## PtRh5S8 [No. 216]
r2SCAN results
Bader volume averaged over Pt sites: 21.9 Å^3
Bader volume averaged over Rh sites: 14.7 Å^3
Bader volume averaged over S sites: 17.8 Å^3